With PBE, we obtain for α-tin monoxide a volume of the unit cell of 75.88 Å³ and a number of formula units Z of 2.
With rev-vdW-DF2, we obtain for magnesium hydride (space group Cmce) a cell volume V of 139.6 Å³, a number of formula units Z of 4 and a volume per atom of 11.63 Å³.